First-principles data

Ti3W(PO4)6 (R3, no. 146), Al_Ti center, site 3a at 0 0 0, in the growth that favours it most
functional: r²SCAN with HSE06 band edges
remark: further charges may be stable
defect formation energy at the valence band maximum (q = -1): 2.60 eV